Computed values

Within r²SCAN+rVV10, Ba4RhI4 (space group C2/m, monoclinic) is found to have a volume of the unit cell (18 atoms) of 787.1 Å³ and a volume per atom of 43.73 Å³.
Within r²SCAN+rVV10, Ag2PtMoTe6 (space group P3, trigonal) is found to have a unit cell volume (80 atoms) of 2062 Å³ and a volume per atom of 25.77 Å³.
ThSbAs (space group P4/nmm, tetragonal) was studied in DFT (r2SCAN), where its unit cell volume equals 160.9 Å³ and its number of atoms in the cell equals 6.
Rb2KAlAs2 (space group Ibam, orthorhombic) was studied in r²SCAN+rVV10, where its conventional cell volume (24 atoms) equals 766.1 Å³.
Within WC, In2SbAs (space group P-4m2) is found to have a unit cell volume of 255.1 Å³, a number of formula units Z of 2 and a volume per atom of 31.89 Å³.
Within r²SCAN+D3(BJ), Hf2Se3 (space group C2/m, monoclinic) is found to have a unit cell volume (Z = 4) of 442.2 Å³.
Within r²SCAN+U, InVO3 (space group I2_12_12_1, orthorhombic) is found to have a volume of the unit cell (80 atoms) of 940.0 Å³.
Within PET-OMat-S (machine-learned potential), ZnWF6 (space group R-3, rhombohedral) is found to have a volume of the conventional unit cell (hexagonal axes, Z = 3) of 356.8 Å³.
LaRh6InGe3 (space group P-6m2, hexagonal) was studied in DFT (r2SCAN), where its cell volume V (11 atoms) equals 181.6 Å³.
Within DFT (r2SCAN), K3PdPu2O9 (space group P-3m1) is found to have a conventional cell volume of 211.3 Å³ and a number of formula units Z of 1.
Within optB86b-vdW, Magnéli phase W10O29 is found to have a unit cell volume of 1089 Å³ and a number of atoms in the cell of 78.
Within DFT-PBEsol, CaAuF5 (space group P-1, triclinic) is found to have a conventional cell volume of 122.4 Å³, a number of atoms in the cell of 7 and a volume per atom of 17.49 Å³.